DFT results

Compound; Symmetry; Theory; Smallest eigenvalue of the electron effective-mass tensor [m_0]; me* (heaviest direction) [m_0]; Density of states effective mass for electrons [m_0]; NC (300 K) [cm^-3]; mh* [m_0]; Effective mass of holes mh along the lowest-mass direction [m_0]
Sb2TeSe2; R3m; HSE06 + SOC; 0.15; 0.39; 0.30; 4.1e+18; 0.23; 0.21
Ruddlesden–Popper bilayer strontium ruthenate; Ccce; HSE06; 2.5; 6.5; 2.8; 1.2e+20; 2.7; 1.8
BiSb3Te6; R3m; HSE06 + SOC; 0.16; 2.1; 0.41; 6.6e+18; 0.16; 0.13